DFT results

AlInO₃ (space group R3c, no. 161) by PBE+D3 -> conventional cell volume (hexagonal axes, Z = 6) 311.8 Å³
Hf₂PtSe₈Sn (space group P3m1, no. 156) by rVV10 -> conventional cell volume 302.8 Å³, number of atoms in the cell 12
ZnFe2Se4 (space group C2/m) by DFT-r2SCAN (remark: doubtful: the cell isn't fully relaxed) -> unit cell volume 273.9 Å³, number of atoms in the cell 14, volume per atom 19.57 Å³
Cr3Pt4 (space group I4/mmm) by DFT-PBEsol -> cell volume 188.2 Å³, number of formula units Z 2